Simulation summary

PBEsol with the coupling to phonons predicts that YMgPb (space group I4/mmm) has a γ of 3.10 mJ/(mol K²).

PBEsol with the coupling to phonons gives NaAl2Ge2 (space group P-3m1) a γ of 7.25 mJ/(mol K²).

PBEsol with the coupling to phonons gives LiNiAl$_{5}$ (space group P4/mmm, no. 123) a γ of 7.20 mJ/(mol K²).

PBEsol with the coupling to phonons gives HfTiMo (space group Imma, no. 74) a γ of 15.39 mJ/(mol K²).

PBEsol with the coupling to phonons predicts that Ta4Cu3 (space group P6/mmm) has a γ of 17.61 mJ/(mol K²).

PBEsol with the coupling to phonons predicts that NaAcRh$_{4}$ (space group F-43m, no. 216) has a γ of 99.57 mJ/(mol K²).

PBEsol with the coupling to phonons gives Zr$_{2}$Nb$_{3}$Mo (space group R-3m, no. 166) a γ of 41.07 mJ/(mol K²).

PBEsol with the coupling to phonons gives Sc$_{2}$NH$_{2}$ (space group P-3m1, no. 164) a γ of 4.37 mJ/(mol K²).

PBEsol with the coupling to phonons gives Ti2Be2Ge (space group Cmmm) a γ of 5.71 mJ/(mol K²).

PBEsol with the coupling to phonons gives LuSbTe (space group P4/nmm) a γ of 2.91 mJ/(mol K²).

PBEsol with the coupling to phonons gives CuCd (space group Pm-3m, no. 221) a γ of 1.59 mJ/(mol K²).

PBEsol with the coupling to phonons gives Ba2PtAu (space group Amm2) a γ of 6.76 mJ/(mol K²).